First-principles data

Task: estimate the hybrid DFT (HSE06) result for AuLiCuPSe4 [I-4].
Answer: volume of the unit cell 358.2 Å³ and number of formula units Z 2

Task: estimate the vdW-DF-cx result for Na3PdC2 [R-3m].
Answer: unit cell volume (hexagonal axes, 18 atoms) 349.6 Å³

Task: estimate the DFT-PBEsol result for Sc3GaPb [Pm-3m].
Answer: unit cell volume 125.1 Å³ and number of formula units Z 1

Q: What does DFT-PBEsol give for Co2RhSb3 [P63/mmc]?
A: The unit cell volume (Z = 2) is 204.7 Å³.

Task: estimate the DFT-PBEsol result for LaVGeN [P4/nmm].
Answer: volume of the conventional unit cell 131.4 Å³ and number of formula units Z 2

Q: What does SevenNet-0 (machine-learned potential) give for TiCu2 [Cmcm]?
A: The conventional cell volume (12 atoms) is 160.4 Å³.

Q: What does hybrid DFT (HSE06) give for NbW4PtAl2 [Pm]?
A: The cell volume V is 124.5 Å³, the number of atoms in the cell is 8 and the volume per atom is 15.56 Å³.

Q: What does DFT (r2SCAN) give for Sr2GaPb [Amm2]?
A: The unit-cell volume is 270.5 Å³, the number of formula units Z is 2 and the volume per atom is 33.81 Å³.

Q: What does DFT-PBEsol give for ordered Sc0.5In0.5N [C2/m]?
A: The volume of the unit cell is 189.6 Å³, the number of atoms in the cell is 16 and the volume per atom is 11.85 Å³.

Task: estimate the DFT-PBEsol result for LaInOTe2 [Aem2].
Answer: conventional cell volume (20 atoms) 519.1 Å³ and volume per atom 25.96 Å³

Task: estimate the r2SCAN+rVV10 result for Sr2AlGeP [P21/m].
Answer: volume of the unit cell 283.6 Å³ and number of formula units Z 2

Q: What does DFT (r2SCAN) give for Mg3ZnO4 [P-6m2]?
A: The volume of the conventional unit cell is 88.35 Å³ and the number of formula units Z is 1.

Task: estimate the DFT-PBEsol result for BeCdGeS4 [I-4].
Answer: volume of the conventional unit cell (Z = 2) 284.9 Å³

Q: What does Tersoff (force field) give for wurtzite SiC?
A: The cell volume V (Z = 2) is 41.42 Å³.

Q: What does SevenNet-0 (machine-learned potential) give for SrPO3F [P21/c]?
A: The conventional cell volume (Z = 4) is 343.0 Å³ and the volume per atom is 14.29 Å³.

Q: What does DFT (r2SCAN) give for SrSnN2 [R-3m]?
A: The unit cell volume (hexagonal axes) is 173.3 Å³ and the number of atoms in the cell is 12.

Task: estimate the PET-OMAD-S (machine-learned potential) result for stannite Cu2ZnSnS4.
Answer: cell volume 310.3 Å³ and number of formula units Z 2

Q: What does MACE-MPA-0 (machine-learned potential) give for FeIr2 [C2/m] (remark: not the ground state)?
A: The unit-cell volume (Z = 4) is 163.6 Å³ and the volume per atom is 13.64 Å³.

Q: What does OFR2 give for Al2Ni [I4/mcm]?
A: The cell volume V is 162.0 Å³ and the number of atoms in the cell is 12.

Task: estimate the hybrid DFT (HSE06) result for CsCl-type ScAl.
Answer: unit cell volume (Z = 1) 38.21 Å³

Q: What does DFT-PBEsol give for W5Se8 [C2/m]?
A: The unit cell volume (26 atoms) is 498.2 Å³ and the volume per atom is 19.16 Å³.

Q: What does r2SCAN+U give for Cs2CrP3O10 [P21/c]?
A: The cell volume V (64 atoms) is 1072 Å³.

Q: What does DFT (r2SCAN) give for BaPdF6 [R-3m]?
A: The conventional cell volume (hexagonal axes) is 347.5 Å³ and the number of atoms in the cell is 24.

Q: What does HISS give for beta-HfMo2O8 [C2/c]?
A: The unit cell volume (Z = 4) is 564.1 Å³.

Q: What does DFT (r2SCAN) give for Y2PtGe3 [Fmmm]?
A: The volume of the conventional unit cell is 993.1 Å³ and the number of atoms in the cell is 48.

Q: What does MS-PBEl give for InSiO3 [P-31m]?
A: The volume of the conventional unit cell is 138.0 Å³ and the number of formula units Z is 2.

Task: estimate the DFT-PBEsol result for In3N2Sb [I-4m2].
Answer: unit cell volume 248.6 Å³ and number of formula units Z 2

Q: What does DFT (r2SCAN) give for Lu5Pt9ZnSn4 [I-4]?
A: The volume of the unit cell (38 atoms) is 725.8 Å³.

Task: estimate the r2SCAN+U+rVV10 result for Na2TlTiBr6 [P1].
Answer: unit cell volume 303.3 Å³ and number of formula units Z 1

Q: What does HISS give for Nb3Ni2 [P63/mmc]?
A: The unit cell volume is 161.2 Å³ and the number of atoms in the cell is 10.

Q: What does r2SCAN+SOC give for ordered SbP0.5As1.5Ga [Pmm2]?
A: The cell volume (8 atoms) is 216.0 Å³.

Q: What does DFT (r2SCAN) give for Pu4SeS3 [Pm-3m]?
A: The volume of the conventional unit cell is 187.6 Å³ and the number of formula units Z is 1.